Computed values

ZnInGaSe2S2 [P1] was studied in r2SCAN, where its largest shear thickness coupling k2 equals 1.6 %, its largest clamped film e31f equals 0.21 C/m² and its largest harvesting figure equals 0.5 GPa.

Within r2SCAN, La6Ge2RuS14 [P3] is found to have a largest shear thickness coupling k2 of 3.4 %, a largest clamped film e31f of 0.72 C/m² and a largest harvesting figure of 3.1 GPa.

Within r2SCAN, half-Heusler TiNiGe [F-43m] is found to have a largest shear thickness coupling k2 of 0.1 %, a largest clamped film e31f of 0.12 C/m² and a largest harvesting figure of 0.06 GPa.

PdB2O4 [I-42d] was studied in r2SCAN, where its largest shear thickness coupling k2 equals 0.2 %, its largest clamped film e31f equals 0.14 C/m² and its largest harvesting figure equals 0.36 GPa.

Within r2SCAN, K3B6O10Cl [R3m] is found to have a largest shear thickness coupling k2 of 3.6 %, a largest clamped film e31f of 0.30 C/m² and a largest harvesting figure of 1.9 GPa.

Ca5(BO3)3F [Cm] was studied in r2SCAN, where its largest shear thickness coupling k2 equals 3.8 %, its largest clamped film e31f equals 0.43 C/m² and its largest harvesting figure equals 2.3 GPa.

neodymium tantalum oxide (NdTa7O19) [P-6c2] was studied in r2SCAN, where its largest shear thickness coupling k2 equals 0.1 %, its largest clamped film e31f equals 0.09 C/m² and its largest harvesting figure equals 0.03 GPa.

platinum gallium tantalum oxide (PtGaTaO6) [P4_2nm] was studied in r2SCAN, where its largest shear thickness coupling k2 equals 0.1 %, its largest clamped film e31f equals 0.18 C/m² and its largest harvesting figure equals 0.22 GPa.